## LaRhPdSn2 (P21/m), (11-2) surface
r2SCAN results
work function: 4.00 eV

## Mn3GeC(001) slab (I4/mcm), terminated by MnGe over Mn2C
r2SCAN results
work function: 4.40 eV

## GaAuHf(10-11) slab (P-6m2), terminated by a half-occupied layer of Au over Ga
r2SCAN results
work function: 4.09 eV

## NiSmSb2(101) slab (P4/nmm), non-spin-polarized
r2SCAN results
work function: 4.49 eV

## C15 Co2Zr(111) slab, terminated by a half-occupied layer of Zr over 3 Co
r2SCAN results
work function: 3.28 eV

## SrMgAg, (100) film, about 9 Å thick (on the ordered crystal's own axes), with Cu for the outermost Ag
PBEsol results
work function: 2.99 eV

## GaZnZr6(112) slab (P4/mmm)
r2SCAN results
work function: 4.03 eV

## Ni4Au2Si7, (001) film, about 8 Å thick
r2SCAN results
work function: 5.05 eV

## ordered Zr0.5Ti0.5Se2(001) slab (P2/m), terminated by 2 Se over ZrTi
r2SCAN+rVV10 results
work function: 5.59 eV

## TiNb2Cu (P4mm), (110) surface, 6.9 Å film
PBEsol results
work function: 4.44 eV

## ZnAg4Ca5(110) slab (P4/mmm), 5.2 Å thick layer
r2SCAN results
work function: 2.72 eV

## La21Mn8C12Bi7(100) slab (Fm-3m), terminated by a half-occupied layer of C over 4 La
r2SCAN results
work function: 2.75 eV

## InPd2Th2(110) slab (P4/mbm), terminated by Th over 2 In
r2SCAN results
work function: 3.41 eV

## Pt2Co5(111) slab (C2/m)
r2SCAN results
work function: 4.63 eV

## CuMg2(011) slab (Fddd), terminated by Mg over Cu
r2SCAN results
work function: 3.74 eV

## LaIr5 (P6/mmm), (10-10) surface, ending in LaIr over Ir
r2SCAN results
work function: 3.20 eV

## Ag4Cd3Sn (Pmma), (221) surface
r2SCAN results
work function: 4.24 eV

## Co5Fe4Ge(310) slab (C2/m)
r2SCAN results
work function: 4.45 eV

## MgRuCoSi (F-43m), (110) surface, 10.3 Å film
r2SCAN+rVV10 results
work function: 4.33 eV

## Co5Fe(110) slab (P4/mmm), 3.5 Å thick layer
r2SCAN results
work function: 4.48 eV

## CuIrMg4(110) slab (P4/mmm), 9.1 Å thick layer
r2SCAN-L results
work function: 4.03 eV

## YbCeS3(001) slab (Cmcm), terminated by S over Yb
r2SCAN results
work function: 5.07 eV

## Pd8Al, (001) film, about 8 Å thick, with Ga for the outermost Al
r2SCAN results
work function: 5.00 eV

## IrInBa2O6(100) slab (Fm-3m), terminated by InIrO4 over O
r2SCAN results
work function: 4.55 eV

## Co3CaO6(001) slab (Cmcm)
r2SCAN results
work function: 1.94 eV

## ordered CoGa0.25Al0.75(001) slab (Pmmm), terminated by CoAl over CoAl and CoAl
r2SCAN results
work function: 4.99 eV

## Ag3Mg4(103) slab (I4/mmm), terminated by a half-occupied layer of Ag over Mg, Mg, Ag and Ag
r2SCAN results
work function: 3.78 eV

## Sn2In2AuSb(11-20) slab (R-3m), 10.8 Å thick layer
r2SCAN results
work function: 4.21 eV

## Zr4HfO(010) slab (C2/c)
r2SCAN results
work function: 3.70 eV

## Y8SiTe4Se3 (R-3m), (10-11) surface, ending in Te (out of Te2Se2) over half a plane of Y and 2 Y
r2SCAN+rVV10 results
work function: 3.58 eV

## SrBa4O4(10-17) slab (R-3m)
r2SCAN results
work function: 2.49 eV

## Nb5SrSe8(20-1) slab (C2/m), terminated by Sr over Se
r2SCAN results
work function: 2.92 eV